Calculated properties

Within HSE06 + spin-orbit coupling, Ag3Bi3TiS8 (R-3m) is found to have an undoped a-axis Seebeck coefficient at 600 K of 549 uV/K, an undoped a-axis Seebeck coefficient at 900 K of 421 uV/K, an intrinsic Scc(600 K) of 569 uV/K and an intrinsic Scc(900 K) of 431 uV/K.

ZnO (P63mc) was studied in r2SCAN + spin-orbit coupling (remark: The undoped crystal's own electrons and holes change the coefficient by 10 μV/K or more up to 10¹⁸ per cm³ at 900 K, and the second set's often at heavier doping and lower temperature too. Those values hang on the gap, and on giving electrons and holes the same relaxation time. r2SCAN usually makes a gap too narrow), where its undoped a-axis Seebeck coefficient at 600 K equals -781 uV/K, its undoped a-axis Seebeck coefficient at 900 K equals -504 uV/K, its intrinsic Scc(600 K) equals -880 uV/K and its intrinsic Scc(900 K) equals -609 uV/K.

Within r2SCAN + spin-orbit coupling, AgZnInSe3 (Cm, monoclinic) (remark: The undoped crystal's own electrons and holes change the coefficient by 10 μV/K or more up to 10¹⁹ per cm³ at 600 K and up to 10¹⁹ at 900 K, and the second set's often at heavier doping and lower temperature too. Those values, of which some even have their sign reversed, hang on the gap, and on giving electrons and holes the same relaxation time. r2SCAN usually makes a gap too narrow. HSE06 gives these bands a gap of 0.93 eV) is found to have a Seebeck coeff. (intrinsic, 3rd most conductive direction, 300 K) of -651 uV/K, a Seebeck coeff. (intrinsic, 3rd most conductive direction, 600 K) of -343 uV/K and a Seebeck coeff. (intrinsic, 3rd most conductive direction, 900 K) of -254 uV/K.

Within r2SCAN + spin-orbit coupling, Cs2Ni3Se4 (Fmmm, orthorhombic) (remark: The undoped crystal's own electrons and holes change the coefficient by 10 μV/K or more up to 10¹⁸ per cm³ at 600 K and up to 10¹⁹ at 900 K, and the second set's often at heavier doping and lower temperature too. Those values, of which some even have their sign reversed, hang on the gap, and on giving electrons and holes the same relaxation time. r2SCAN usually makes a gap too narrow. HSE06 gives these bands a gap of 1.93 eV) is found to have an intrinsic Seebeck coefficient at 600 K of -187 uV/K and an intrinsic Seebeck coefficient at 900 K of -201 uV/K.

ZrRhP (Pnma) was studied in r2SCAN + spin-orbit coupling (remark: The undoped crystal's own electrons and holes change the coefficient by 10 μV/K or more up to 10²¹ per cm³ at 300 K, up to 10²¹ at 600 K and up to 10²¹ at 900 K, and the second set's often at heavier doping and lower temperature too. Those values, of which some even have their sign reversed, hang on the overlap, and on giving electrons and holes the same relaxation time. r2SCAN can close a real gap. HSE06 gives these bands no gap), where its undoped a-axis Seebeck coefficient at 300 K equals 25 uV/K, its undoped a-axis Seebeck coefficient at 600 K equals 9 uV/K, its undoped a-axis Seebeck coefficient at 900 K equals 4 uV/K, its undoped b-axis Seebeck coefficient at 300 K equals 37 uV/K, its undoped b-axis Seebeck coefficient at 600 K equals 7 uV/K and its undoped b-axis Seebeck coefficient at 900 K equals -9 uV/K.

Ag2GaAlO4 (I-4, tetragonal) was studied in r2SCAN + spin-orbit coupling (remark: The undoped crystal's own electrons and holes change the coefficient by 10 μV/K or more up to 10¹⁸ per cm³ at 600 K and up to 10¹⁹ at 900 K, and the second set's often at heavier doping and lower temperature too. Those values, of which some even have their sign reversed, hang on the gap, and on giving electrons and holes the same relaxation time. r2SCAN usually makes a gap too narrow. HSE06 gives these bands a gap of 1.95 eV), where its undoped a-axis Seebeck coefficient at 600 K equals -504 uV/K, its undoped a-axis Seebeck coefficient at 900 K equals -351 uV/K, its intrinsic Scc(600 K) equals -639 uV/K and its intrinsic Scc(900 K) equals -423 uV/K.

Within r2SCAN + spin-orbit coupling, ZnC4N2H4I2 (P21/m, monoclinic) is found to have an intrinsic Seebeck coefficient along the direction of highest electrical conductivity at 900 K of -1062 uV/K and a Seebeck coeff. (intrinsic, 2nd most conductive direction, 900 K) of 714 uV/K.

In2AlAs3 (I-4m2, tetragonal) was studied in HSE06 + spin-orbit coupling, where its intrinsic Seebeck coefficient at 600 K equals -640 uV/K and its intrinsic Seebeck coefficient at 900 K equals -420 uV/K.

copper selenophosphate (I-42m, tetragonal) was studied in HSE06 + spin-orbit coupling, where its intrinsic Seebeck coefficient at 600 K equals -129 uV/K and its intrinsic Seebeck coefficient at 900 K equals -46 uV/K.

ZrCuSiP (P4/nmm, tetragonal) was studied in r2SCAN + spin-orbit coupling (remark: The undoped crystal's own electrons and holes change the coefficient by 10 μV/K or more up to 10²¹ per cm³ at 300 K, up to 10²¹ at 600 K and up to 10²¹ at 900 K, and the second set's often at heavier doping and lower temperature too. Those values, of which some even have their sign reversed, hang on the overlap, and on giving electrons and holes the same relaxation time. r2SCAN can close a real gap. HSE06 gives these bands no gap), where its undoped a-axis Seebeck coefficient at 600 K equals -15 uV/K, its undoped a-axis Seebeck coefficient at 900 K equals -19 uV/K, its intrinsic Scc(600 K) equals -4 uV/K and its intrinsic Scc(900 K) equals -4 uV/K.

Within r2SCAN + spin-orbit coupling, Bi4O7 (P-1, triclinic) (remark: The undoped crystal's own electrons and holes change the coefficient by 10 μV/K or more up to 10¹⁸ per cm³ at 900 K, and the second set's often at heavier doping and lower temperature too. Those values hang on the gap, and on giving electrons and holes the same relaxation time. r2SCAN usually makes a gap too narrow. HSE06 gives these bands a gap of 2.14 eV) is found to have an intrinsic Seebeck coefficient along the direction of highest electrical conductivity at 900 K of -657 uV/K, a Seebeck coeff. (intrinsic, 2nd most conductive direction, 900 K) of -305 uV/K and a Seebeck coeff. (intrinsic, 3rd most conductive direction, 900 K) of -395 uV/K.

KNbS2 (P63/mmc, hexagonal) was studied in r2SCAN + spin-orbit coupling (remark: The undoped crystal's own electrons and holes change the coefficient by 10 μV/K or more up to 10¹⁸ per cm³ at 900 K, and the second set's often at heavier doping and lower temperature too. Those values hang on the gap, and on giving electrons and holes the same relaxation time. r2SCAN usually makes a gap too narrow. HSE06 gives these bands a gap of 1.29 eV), where its undoped a-axis Seebeck coefficient at 600 K equals 53 uV/K and its undoped a-axis Seebeck coefficient at 900 K equals 30 uV/K.

Within r2SCAN + spin-orbit coupling, TcP3 (Pnma) (remark: The undoped crystal's own electrons and holes change the coefficient by 10 μV/K or more up to 10¹⁹ per cm³ at 600 K and up to 10²⁰ at 900 K, and the second set's often at heavier doping and lower temperature too. Those values, of which some even have their sign reversed, hang on the gap, and on giving electrons and holes the same relaxation time. r2SCAN usually makes a gap too narrow. HSE06 gives these bands a gap of 0.90 eV) is found to have an intrinsic Seebeck coefficient at 300 K of -26 uV/K, an intrinsic Seebeck coefficient at 600 K of -39 uV/K and an intrinsic Seebeck coefficient at 900 K of -54 uV/K.

Within HSE06 + spin-orbit coupling, Zn2Sn2As3P (C2, monoclinic) is found to have an intrinsic Seebeck coefficient along the direction of highest electrical conductivity at 600 K of -478 uV/K, an intrinsic Seebeck coefficient along the direction of highest electrical conductivity at 900 K of -311 uV/K, a Seebeck coeff. (intrinsic, 2nd most conductive direction, 600 K) of -549 uV/K, a Seebeck coeff. (intrinsic, 2nd most conductive direction, 900 K) of -351 uV/K, a Seebeck coeff. (intrinsic, 3rd most conductive direction, 600 K) of -613 uV/K and a Seebeck coeff. (intrinsic, 3rd most conductive direction, 900 K) of -387 uV/K.

Within HSE06 + spin-orbit coupling, indium(II) selenide (I4/mmm, tetragonal) is found to have an undoped a-axis Seebeck coefficient at 300 K of 275 uV/K, an undoped a-axis Seebeck coefficient at 600 K of 173 uV/K, an undoped a-axis Seebeck coefficient at 900 K of 129 uV/K, an intrinsic Scc(300 K) of -314 uV/K, an intrinsic Scc(600 K) of -243 uV/K and an intrinsic Scc(900 K) of -214 uV/K.

Li8Pb3 (R-3m, rhombohedral) was studied in r2SCAN + spin-orbit coupling (remark: The undoped crystal's own electrons and holes change the coefficient by 10 μV/K or more up to 10²⁰ per cm³ at 300 K, up to 10²¹ at 600 K and up to 10²¹ at 900 K, and the second set's often at heavier doping and lower temperature too. Those values hang on the overlap, and on giving electrons and holes the same relaxation time. r2SCAN can close a real gap. HSE06 gives these bands no gap), where its undoped a-axis Seebeck coefficient at 300 K equals 3 uV/K, its undoped a-axis Seebeck coefficient at 600 K equals 6 uV/K, its undoped a-axis Seebeck coefficient at 900 K equals 9 uV/K, its intrinsic Scc(300 K) equals -6 uV/K, its intrinsic Scc(600 K) equals -9 uV/K and its intrinsic Scc(900 K) equals -9 uV/K.

Within r2SCAN + spin-orbit coupling, Ba3CrO6 (Cmc21, orthorhombic) (remark: The undoped crystal's own electrons and holes change the coefficient by 10 μV/K or more up to 10¹⁸ per cm³ at 600 K and up to 10¹⁹ at 900 K, and the second set's often at heavier doping and lower temperature too. Those values hang on the gap, and on giving electrons and holes the same relaxation time. r2SCAN usually makes a gap too narrow. HSE06 gives these bands a gap of 1.86 eV) is found to have an undoped a-axis Seebeck coefficient at 600 K of -878 uV/K, an undoped a-axis Seebeck coefficient at 900 K of -513 uV/K, an undoped b-axis Seebeck coefficient at 600 K of -880 uV/K, an undoped b-axis Seebeck coefficient at 900 K of -577 uV/K, an intrinsic Scc(600 K) of 810 uV/K and an intrinsic Scc(900 K) of 553 uV/K.

divanadium pentoxide (Cc, monoclinic) was studied in r2SCAN + spin-orbit coupling, where its intrinsic Seebeck coefficient along the direction of highest electrical conductivity at 900 K equals -535 uV/K, its Seebeck coeff. (intrinsic, 2nd most conductive direction, 900 K) equals -134 uV/K and its Seebeck coeff. (intrinsic, 3rd most conductive direction, 900 K) equals -11 uV/K.

stannite CuZn2GaSe4 was studied in r2SCAN + spin-orbit coupling (remark: The undoped crystal's own electrons and holes change the coefficient by 10 μV/K or more up to 10¹⁸ per cm³ at 900 K, and the second set's often at heavier doping and lower temperature too. Those values hang on the gap, and on giving electrons and holes the same relaxation time. r2SCAN usually makes a gap too narrow. HSE06 gives these bands a gap of 1.73 eV), where its intrinsic Seebeck coefficient at 600 K equals -654 uV/K and its intrinsic Seebeck coefficient at 900 K equals -432 uV/K.

Within r2SCAN + spin-orbit coupling, BiCuW2O8 (P-1, triclinic) (remark: The undoped crystal's own electrons and holes change the coefficient by 10 μV/K or more up to 10¹⁸ per cm³ at 600 K and up to 10¹⁹ at 900 K, and the second set's often at heavier doping and lower temperature too. Those values, of which some even have their sign reversed, hang on the gap, and on giving electrons and holes the same relaxation time. r2SCAN usually makes a gap too narrow. HSE06 gives these bands a gap of 1.81 eV; The holes are so heavy that they may hop rather than move in bands, which the calculation assumes) is found to have an intrinsic Seebeck coefficient at 600 K of -599 uV/K and an intrinsic Seebeck coefficient at 900 K of -426 uV/K.

1T-zirconium(IV) telluride was studied in HSE06 + spin-orbit coupling, where its intrinsic Seebeck coefficient at 300 K equals -16 uV/K, its intrinsic Seebeck coefficient at 600 K equals -29 uV/K and its intrinsic Seebeck coefficient at 900 K equals -35 uV/K.

Within r2SCAN + spin-orbit coupling, YInSe2 (R-3m, rhombohedral) (remark: The undoped crystal's own electrons and holes change the coefficient by 10 μV/K or more up to 10¹⁸ per cm³ at 900 K, and the second set's often at heavier doping and lower temperature too. Those values hang on the gap, and on giving electrons and holes the same relaxation time. r2SCAN usually makes a gap too narrow. HSE06 gives these bands a gap of 1.15 eV) is found to have an intrinsic Seebeck coefficient at 600 K of 347 uV/K and an intrinsic Seebeck coefficient at 900 K of 220 uV/K.

Ag2In2TeSe3 (C2, monoclinic) was studied in r2SCAN + spin-orbit coupling (remark: The undoped crystal's own electrons and holes change the coefficient by 10 μV/K or more up to 10¹⁸ per cm³ at 600 K and up to 10¹⁹ at 900 K, and the second set's often at heavier doping and lower temperature too. Those values, of which some even have their sign reversed, hang on the gap, and on giving electrons and holes the same relaxation time. r2SCAN usually makes a gap too narrow. HSE06 gives these bands a gap of 0.85 eV), where its intrinsic Seebeck coefficient along the direction of highest electrical conductivity at 300 K equals -415 uV/K, its intrinsic Seebeck coefficient along the direction of highest electrical conductivity at 600 K equals -249 uV/K, its intrinsic Seebeck coefficient along the direction of highest electrical conductivity at 900 K equals -174 uV/K, its Seebeck coeff. (intrinsic, 2nd most conductive direction, 300 K) equals -532 uV/K, its Seebeck coeff. (intrinsic, 2nd most conductive direction, 600 K) equals -269 uV/K and its Seebeck coeff. (intrinsic, 2nd most conductive direction, 900 K) equals -187 uV/K.

RuSbAs (Pmn21) was studied in r2SCAN + spin-orbit coupling (remark: The undoped crystal's own electrons and holes change the coefficient by 10 μV/K or more up to 10¹⁹ per cm³ at 600 K and up to 10²⁰ at 900 K, and the second set's often at heavier doping and lower temperature too. Those values hang on the gap, and on giving electrons and holes the same relaxation time. r2SCAN usually makes a gap too narrow. HSE06 gives these bands a gap of 0.72 eV), where its intrinsic Scc(300 K) equals 407 uV/K, its intrinsic Scc(600 K) equals 255 uV/K and its intrinsic Scc(900 K) equals 180 uV/K.

Ta2Ni3S8 (Pbam, orthorhombic) was studied in r2SCAN + spin-orbit coupling (remark: The undoped crystal's own electrons and holes change the coefficient by 10 μV/K or more up to 10¹⁹ per cm³ at 600 K and up to 10²⁰ at 900 K, and the second set's often at heavier doping and lower temperature too. Those values, of which some even have their sign reversed, hang on the gap, and on giving electrons and holes the same relaxation time. r2SCAN usually makes a gap too narrow), where its intrinsic Seebeck coefficient at 600 K equals -455 uV/K and its intrinsic Seebeck coefficient at 900 K equals -334 uV/K.

Within r2SCAN + spin-orbit coupling, SrIn2P2 (R-3m, rhombohedral) (remark: The undoped crystal's own electrons and holes change the coefficient by 10 μV/K or more up to 10¹⁸ per cm³ at 900 K, and the second set's often at heavier doping and lower temperature too. Those values hang on the gap, and on giving electrons and holes the same relaxation time. r2SCAN usually makes a gap too narrow. HSE06 gives these bands a gap of 0.95 eV) is found to have an undoped a-axis Seebeck coefficient at 600 K of -454 uV/K, an undoped a-axis Seebeck coefficient at 900 K of -351 uV/K, an intrinsic Scc(600 K) of 189 uV/K and an intrinsic Scc(900 K) of 268 uV/K.

Within HSE06 + spin-orbit coupling, Ba2Cu2ZrS5 (C2/m) is found to have an intrinsic Seebeck coefficient at 600 K of -144 uV/K and an intrinsic Seebeck coefficient at 900 K of -112 uV/K.

Within HSE06 + spin-orbit coupling, SrYCuSe3 (Cmcm, orthorhombic) is found to have an intrinsic Seebeck coefficient at 900 K of -274 uV/K.

grumiplucite (Bi2HgS4) was studied in HSE06 + spin-orbit coupling, where its intrinsic Seebeck coefficient along the direction of highest electrical conductivity at 900 K equals -470 uV/K and its Seebeck coeff. (intrinsic, 2nd most conductive direction, 900 K) equals -624 uV/K.

Ca3BiP (Pnma, orthorhombic) was studied in r2SCAN + spin-orbit coupling (remark: The undoped crystal's own electrons and holes change the coefficient by 10 μV/K or more up to 10¹⁸ per cm³ at 900 K, and the second set's often at heavier doping and lower temperature too. Those values hang on the gap, and on giving electrons and holes the same relaxation time. r2SCAN usually makes a gap too narrow), where its undoped a-axis Seebeck coefficient at 600 K equals -280 uV/K, its undoped a-axis Seebeck coefficient at 900 K equals -210 uV/K, its undoped b-axis Seebeck coefficient at 600 K equals 418 uV/K, its intrinsic Scc(600 K) equals -447 uV/K and its intrinsic Scc(900 K) equals -306 uV/K.

Within HSE06 + spin-orbit coupling, TaPtS5 (Cmcm, orthorhombic) is found to have an undoped a-axis Seebeck coefficient at 300 K of -2 uV/K and an undoped a-axis Seebeck coefficient at 900 K of -4 uV/K.

Ge2S3 (Pnma) was studied in HSE06 + spin-orbit coupling, where its intrinsic Seebeck coefficient at 600 K equals -146 uV/K and its intrinsic Seebeck coefficient at 900 K equals -129 uV/K.